La2Pd4Ge3P (No. 115) / r2SCAN meta-GGA / DOS at E_F 0.60 per eV per atom
In2Zr2TiS6 (No. 12) / r2SCAN meta-GGA / DOS at E_F 0.23 per eV per atom
Ba3BiO6 (No. 14) / r2SCAN meta-GGA / DOS at E_F 0.39 per eV per atom
CaPdPtAl2 (No. 129) / r2SCAN meta-GGA / DOS at E_F 0.45 per eV per atom